DFT results

PBEsol predicts that PdInSb (space group #69) has a lowest optical phonon at the zone centre (negative if imaginary) of 59.53 cm⁻¹, an electron-phonon coupling constant λ of 0.508 and an electrons' mean free path at 300 K of 7.941 nm.
SG4 predicts that CdMg2Se3 (space group Immm) has a lowest optical phonon at the zone centre (negative if imaginary) of 67.65 cm⁻¹.
PBEsol gives Ba2Nb2O7 (space group C2/m) a lowest optical phonon at the zone centre (negative if imaginary) of 58.50 cm⁻¹, a mean electronic relative permittivity of 3.346, a mean lattice thermal conductivity at 300 K of 1.750 W/(m K), a mean lattice thermal conductivity at 300 K with a single isotope of each element of 1.750 W/(m K) and a long-wavelength refractive index (mean over directions) of 1.829.
PBEsol predicts that MoZnAl2 (space group I4/mmm) has a lowest optical phonon at the zone centre (negative if imaginary) of 131.1 cm⁻¹.